Simulation summary

r²SCAN, by a search for non-collinear orders predicts that BFeTa (P6̄2m) has a M_tot (noncollinear) of 0.00 μB per formula unit.